When CrNbC2 (space group R-3m) is calculated with AM05 (remark: other calculations of this phase find no net moment), the net moment is 1.55 μB/formula unit.
When the strontium tantalum vanadium oxide Sr<sub>2</sub>TaVO<sub>6</sub> (space group I4/m) is calculated with r2SCAN+U, the net moment is 0.00 μB/formula unit.
We ran r²SCAN on the europium platinum germanide EuPtGe (space group P2<sub>1</sub>3) and found that its net moment is 7.0 μB/formula unit.
We ran r²SCAN on the yttrium platinum arsenide YPtAs (space group P-6m2) and found that its net moment is 0.00 μB/formula unit.